Calculated properties

compound & space group & functional & result \\
\hline
ordered Hf$_{0.25}$Zr$_{0.5}$Ti$_{0.25}$O$_{2}$ & Cm & r2SCAN meta-GGA & unit cell volume (24 atoms) 324.5 Å³ \\
Ce$_{4}$N$_{2}$SCl & P2/m & r2SCAN meta-GGA & unit cell volume (Z = 1) 162.9 Å³ \\
BaSr & P6$_{3}$/mmc & WC & unit cell volume 220.9 Å³; number of formula units Z 2 \\
TaAu & P4/mmm & DFT-LDA & unit cell volume (Z = 1) 33.36 Å³ \\
CaScCu$_{2}$Pb$_{2}$ & P$\bar{3}$m1 & HSE06 hybrid DFT & unit cell volume (Z = 1) 134.3 Å³ \\
MnTi3O6 & R3 & r2SCAN meta-GGA & unit cell volume (hexagonal axes, 30 atoms) 315.3 Å³; volume per atom 10.51 Å³ \\
Tl3CuNb2Se12 & P21/c & PBE0 & unit cell volume 2073 Å³; number of atoms in the cell 72; volume per atom 28.79 Å³ \\
KLaPbF6 & P3 & HSE06 hybrid DFT & unit cell volume (Z = 1) 142.8 Å³; volume per atom 15.87 Å³ \\
MgBeTe$_{2}$ & I$\bar{4}$2d & HSE06 hybrid DFT & unit cell volume (Z = 4) 440.6 Å³; volume per atom 27.54 Å³ \\
Lu$_{16}$Bi$_{15}$AuO$_{48}$ & R3 & r2SCAN meta-GGA & unit cell volume (hexagonal axes) 3605 Å³; number of atoms in the cell 240 \\
KMg$_{2}$In$_{4}$ & Cmmm & DFT (PBE) & unit cell volume (Z = 2) 398.9 Å³ \\
Ba2Zn4Al2SiGe & Amm2 & r2SCAN+SOC & unit cell volume 434.4 Å³; number of formula units Z 2; volume per atom 21.72 Å³ \\
Ag2Si3 & P63/mmc & DFT (PBEsol) & unit cell volume 178.9 Å³; number of formula units Z 2; volume per atom 17.89 Å³ \\
CsMnP & P4/nmm & r2SCAN+rVV10 & unit cell volume (Z = 2) 157.9 Å³ \\
KCa$_{2}$InI$_{6}$ & R3 & r2SCAN meta-GGA & unit cell volume (hexagonal axes, Z = 3) 1317 Å³ \\
antiperovskite Ca3PbO & Pm-3m & rSCAN & unit cell volume 113.8 Å³; number of atoms in the cell 5 \\
zinc-blende CdS & - & DFT (PBEsol) & unit cell volume (Z = 4) 198.6 Å³ \\
Zn3SnSe5 & R3m & r2SCAN+rVV10 & unit cell volume (hexagonal axes, Z = 12) 2600 Å³ \\
ZrNb$_{2}$WP$_{4}$ & Pmm2 & DFT (PBEsol) & unit cell volume 126.2 Å³; number of formula units Z 1 \\
PdTe2 & P-3m1 & r2SCAN meta-GGA & unit cell volume 75.33 Å³; number of formula units Z 1 \\
Cs$_{4}$HfS$_{4}$ & P$\bar{4}$2$_{1}$c & DFT (PBE) & unit cell volume 730.4 Å³; number of atoms in the cell 18 \\
K$_{3}$Cu$_{3}$Sb$_{2}$ & R$\bar{3}$m & r2SCAN meta-GGA & unit cell volume (hexagonal axes) 675.6 Å³; number of formula units Z 3 \\
LaTiN$_{2}$ & P4/nmm & r2SCAN meta-GGA & unit cell volume 114.9 Å³; number of atoms in the cell 8 \\
Be$_{2}$SbI & P3m1 & DFT-LDA & unit cell volume 94.36 Å³; number of formula units Z 1 \\